First-principles data

At the r2SCAN+rVV10 level, 77In<sub>2</sub>O<sub>3</sub>–23WO<sub>3</sub> glass (mol%) (remark: a learned potential made the glass) shows a harmonic phonon specific heat at 500 K of 0.403 J/(g K) and a harmonic phonon specific heat at 600 K of 0.415 J/(g K).

According to r2SCAN+rVV10, 59.6ZnO–24.2In<sub>2</sub>O<sub>3</sub>–16.1SnO<sub>2</sub> glass (mol%) (remark: a learned potential made the glass) has a harmonic phonon specific heat at 500 K of 0.470 J/(g K) and a harmonic phonon specific heat at 600 K of 0.482 J/(g K).

At the r2SCAN+rVV10 level, Ge<sub>25</sub>Sb<sub>25</sub>Se<sub>50</sub> glass (remark: a learned potential made the glass) shows a harmonic phonon specific heat at 100 K of 0.207 J/(g K), a harmonic phonon specific heat at 150 K of 0.242 J/(g K), a harmonic phonon specific heat at 200 K of 0.258 J/(g K), a harmonic phonon specific heat at 250 K of 0.266 J/(g K), a harmonic phonon specific heat at 300 K of 0.271 J/(g K) and a harmonic phonon specific heat at 400 K of 0.276 J/(g K).

At the DFT (r2SCAN) level, W<sub>57</sub>B<sub>31</sub>Mo<sub>12</sub> glass (remark: a learned potential made the glass) shows a harmonic phonon specific heat at 500 K of 0.194 J/(g K) and a harmonic phonon specific heat at 600 K of 0.198 J/(g K).

According to r2SCAN+rVV10, Si<sub>0.78</sub>La<sub>0.22</sub>O<sub>1.046</sub>N<sub>0.563</sub> glass (remark: a learned potential made the glass) has a harmonic phonon specific heat at 100 K of 0.193 J/(g K), a harmonic phonon specific heat at 150 K of 0.299 J/(g K), a harmonic phonon specific heat at 200 K of 0.388 J/(g K), a harmonic phonon specific heat at 250 K of 0.463 J/(g K), a harmonic phonon specific heat at 300 K of 0.526 J/(g K) and a harmonic phonon specific heat at 400 K of 0.618 J/(g K).

At the DFT (r2SCAN) level, amorphous Zr78P22 (remark: a learned potential made the glass) shows a harmonic phonon specific heat at 500 K of 0.312 J/(g K) and a harmonic phonon specific heat at 600 K of 0.314 J/(g K).

At the r2SCAN+rVV10 level, H<sub>50</sub>Si<sub>50</sub> glass (mass density 2.073 g cm⁻³) (remark: a learned potential made the glass) shows a harmonic phonon specific heat at 100 K of 0.341 J/(g K), a harmonic phonon specific heat at 150 K of 0.528 J/(g K), a harmonic phonon specific heat at 200 K of 0.700 J/(g K), a harmonic phonon specific heat at 250 K of 0.844 J/(g K), a harmonic phonon specific heat at 300 K of 0.958 J/(g K) and a harmonic phonon specific heat at 400 K of 1.12 J/(g K).

According to r2SCAN+rVV10, 83.7SnO<sub>2</sub>–16.3Ga<sub>2</sub>O<sub>3</sub> glass (mol%) (remark: a learned potential made the glass) has a harmonic phonon specific heat at 500 K of 0.470 J/(g K) and a harmonic phonon specific heat at 600 K of 0.487 J/(g K).

At the r2SCAN+rVV10 level, 88.5TiO<sub>2</sub>–4.2Bi<sub>2</sub>O<sub>3</sub>–7.3SiO<sub>2</sub> glass (mol%) (remark: a learned potential made the glass) shows a harmonic phonon specific heat at 500 K of 0.714 J/(g K) and a harmonic phonon specific heat at 600 K of 0.742 J/(g K).

At the r2SCAN+rVV10 level, 68.6SnO<sub>2</sub>–18.3In<sub>2</sub>O<sub>3</sub>–13GeO<sub>2</sub> glass (mol%) (remark: a learned potential made the glass) shows a harmonic phonon specific heat at 100 K of 0.161 J/(g K), a harmonic phonon specific heat at 150 K of 0.238 J/(g K), a harmonic phonon specific heat at 200 K of 0.299 J/(g K), a harmonic phonon specific heat at 250 K of 0.344 J/(g K), a harmonic phonon specific heat at 300 K of 0.378 J/(g K) and a harmonic phonon specific heat at 400 K of 0.421 J/(g K).

At the r2SCAN+rVV10 level, Si<sub>51</sub>C<sub>21</sub>N<sub>15</sub>H<sub>13</sub> glass (mass density 2.253 g cm⁻³) (remark: a learned potential made the glass) shows a harmonic phonon specific heat at 500 K of 1.02 J/(g K) and a harmonic phonon specific heat at 600 K of 1.09 J/(g K).

According to r2SCAN+rVV10, amorphous Ge28Sb17Se55 (remark: a learned potential made the glass) has a harmonic phonon specific heat at 500 K of 0.291 J/(g K) and a harmonic phonon specific heat at 600 K of 0.292 J/(g K).

According to r2SCAN+rVV10, amorphous Ge44Te32Se24 (remark: a learned potential made the glass) has a harmonic phonon specific heat at 100 K of 0.204 J/(g K), a harmonic phonon specific heat at 150 K of 0.236 J/(g K), a harmonic phonon specific heat at 200 K of 0.250 J/(g K), a harmonic phonon specific heat at 250 K of 0.257 J/(g K), a harmonic phonon specific heat at 300 K of 0.262 J/(g K) and a harmonic phonon specific heat at 400 K of 0.266 J/(g K).

According to r2SCAN+rVV10, Ga<sub>20</sub>S<sub>44</sub>Se<sub>36</sub> glass (remark: a learned potential made the glass) has a harmonic phonon specific heat at 100 K of 0.262 J/(g K), a harmonic phonon specific heat at 150 K of 0.328 J/(g K), a harmonic phonon specific heat at 200 K of 0.367 J/(g K), a harmonic phonon specific heat at 250 K of 0.389 J/(g K), a harmonic phonon specific heat at 300 K of 0.404 J/(g K) and a harmonic phonon specific heat at 400 K of 0.419 J/(g K).

At the r2SCAN+rVV10 level, amorphous Zr66Al22Ti12 oxide (remark: a learned potential made the glass) shows a harmonic phonon specific heat at 500 K of 0.621 J/(g K) and a harmonic phonon specific heat at 600 K of 0.645 J/(g K).

According to r2SCAN+rVV10, 48TiO<sub>2</sub>–29ZrO<sub>2</sub>–23SiO<sub>2</sub> glass (mol%) (remark: a learned potential made the glass) has a harmonic phonon specific heat at 500 K of 0.731 J/(g K) and a harmonic phonon specific heat at 600 K of 0.763 J/(g K).